When Sc$_5$ZrCo$_4$ intermetallic (P4/mmm) is calculated with r2SCAN meta-GGA, the shear modulus is 54 GPa and the elastic modulus is 135 GPa.